* Ti2GaN MAX phase, (10-10) surface plane, 7.7-Å-thick slab: r2SCAN WF 4.0 eV
* NbCuGa2 (space group P4/mmm), (111) surface plane: r2SCAN WF 4.6 eV
* Y2PdAs2 (space group P63mc), (10-10) surface plane, 14.7-Å-thick slab: PBEsol WF 3.5 eV
* NbMnP (space group Pnma), (100) surface plane, Mn termination above P: r2SCAN WF 3.8 eV
* β-protactinium hydride (space group Pm-3n), (210) surface plane, 2 H termination above PaH2: r2SCAN WF 2.8 eV
* Mo3Ni (space group Pm-3n), (111) surface plane, treated as non-magnetic: r2SCAN WF 4.1 eV
* Ti6AuGa (space group Pm-3), (110) surface plane, 2 Ti termination above 2 Ti and AuGa: r2SCAN WF 3.9 eV
* Hf3ZrSeTe7 (space group Cm), 2D slab, 1 monolayer: vdW-DF WF 4.7 eV